Calculated properties

Formula; Symmetry; Method; Remark; Result
GdSn2; No. 63; DFT (r2SCAN); -; "formation energy relative to the convex hull 0.0 meV/atom; E_coh 4.13 eV atom⁻¹; density of states at the Fermi energy 0.38 per eV per atom; γ_bare 2.67 mJ/(mol K²); ρ 8.15 g/cm^3; formation energy per atom including spin-orbit coupling -0.618 eV atom⁻¹"
VO(SeO3); No. 14; r²SCAN+U; -; "S_vib at 50 K 7.8 J/(mol K); S_vib at 100 K 28.8 J/(mol K); S_vib at 200 K 74.4 J/(mol K); S_vib at 298 K 113.4 J/(mol K); S_vib at 600 K 200.4 J/(mol K); S_vib at 1000 K 272.4 J/(mol K)"
Ni7LiCu4; Pmm2; PBEsol+DMFT; -; electronic specific heat coefficient 83.15 mJ/(mol K²)
HgCd2; No. 139; DFT (r2SCAN); -; "formation energy relative to the convex hull 0.0 meV/atom; E_coh 0.87 eV atom⁻¹; density of states at the Fermi energy 0.28 per eV per atom; γ_bare 2.01 mJ/(mol K²); ρ 10.32 g/cm^3; formation energy per atom including spin-orbit coupling -0.023 eV atom⁻¹"
Hf(CN2)2; Pbcn; DFT (r2SCAN); -; "S_vib at 50 K 11.2 J/(mol K); S_vib at 100 K 36.4 J/(mol K); S_vib at 200 K 86.1 J/(mol K); S_vib at 298 K 126.7 J/(mol K); S_vib at 600 K 215.6 J/(mol K); S_vib at 1000 K 292.6 J/(mol K)"
La2AgGaS5; No. 36; DFT (r2SCAN); -; "S_vib at 50 K 42.3 J/(mol K); S_vib at 100 K 113.4 J/(mol K); S_vib at 200 K 230.4 J/(mol K); S_vib at 298 K 311.4 J/(mol K); S_vib at 600 K 461.7 J/(mol K); S_vib at 1000 K 575.1 J/(mol K)"
AgTeBr4; No. 66; r²SCAN+rVV10; -; "formation energy relative to the convex hull 45 meV/atom; E_coh 2.29 eV atom⁻¹; density of states at the Fermi energy 0.15 per eV per atom; γ_bare 2.16 mJ/(mol K²); ρ 5.03 g/cm^3; formation energy per atom including spin-orbit coupling -0.350 eV atom⁻¹"
Fe-B-Co-Ta glass (20 at.% B, 20 at.% Co and 5 at.% Ta, balance Fe); -; DFT (r2SCAN); a learned potential made the glass; "phonon entropy at 300 K 3.03 k_B per atom; E_ZPE 48.3 meV/atom"